Simulation summary

r2SCAN run on CePaN2 (R-3m) finished: magnetic moment = 0.0 μ_B/atom
r2SCAN run on NaCa2OsO6 (#14) finished: magnetic moment = 0.1 μ_B/atom
r2SCAN+U run on BaMo2(P2O7)2 (#15) finished: magnetic moment = 0.1 μ_B/atom
r2SCAN+rVV10 run on lithium borocarbide (#194) finished: magnetic moment = 0.0 μ_B/atom
r2SCAN run on CrIr3 (#221), under uniaxial strain of +1.5% in the [111] direction, other dimensions fixed finished: magnetic moment = 0.3 μ_B/atom
HSEsol run on K8Ba8Nb8TeS31 (#6) finished: magnetic moment = 0.0 μ_B/atom
vdW-DF run on CrIr (P4/mmm), (101) surface, 10.7 Å film (remark: doubtful) finished: magnetic moment = 0.2 μ_B/atom
r2SCAN+U run on Ca2MnVO6 (P21/m) finished: magnetic moment = 0.0 μ_B/atom
r2SCAN+U run on Fr2Np3O8(TeO3)2 (#2) finished: magnetic moment = 0.0 μ_B/atom
r2SCAN run on Ba2Mn2OSe2F2 (#139) finished: magnetic moment = 0.0 μ_B/atom
r2SCAN+rVV10 run on Hg6Tl (#148) finished: magnetic moment = 0.0 μ_B/atom
r2SCAN+rVV10 run on nickel phosphorus triselenide (#12), (001) biaxial strain, ε = +1.2% (remark: not the ground state) finished: magnetic moment = 0.4 μ_B/atom
r2SCAN run on YFe4Ga8 (#139) finished: magnetic moment = 0.0 μ_B/atom
r2SCAN run on MgScTi2CN3 (#160) finished: magnetic moment = 0.0 μ_B/atom
r2SCAN run on Fe2Co3Ga (P-3m1) finished: magnetic moment = 1.7 μ_B/atom
r2SCAN+rVV10 run on MgW2CoP4 (#164) finished: magnetic moment = 0.0 μ_B/atom
r2SCAN+rVV10 run on Na2MgPuCl8 (#10) finished: magnetic moment = 0.3 μ_B/atom
r2SCAN run on TmCuGe (#186) (remark: doubtful) finished: magnetic moment = 0.6 μ_B/atom
r2SCAN run on RhPtCu3 (C2/m) finished: magnetic moment = 0.0 μ_B/atom
r2SCAN+rVV10 run on C12H14CoN4O5Se2 (#2) finished: magnetic moment = 0.0 μ_B/atom
r2SCAN run on Eu2H5 (#141) finished: magnetic moment = 1.9 μ_B/atom
r2SCAN run on HgIrF6 (#148) finished: magnetic moment = 0.1 μ_B/atom
r2SCAN run on LiNbO3-type FeScO3 (#161) finished: magnetic moment = 0.0 μ_B/atom
r2SCAN run on AcCrOSe2 (#12) finished: magnetic moment = 0.0 μ_B/atom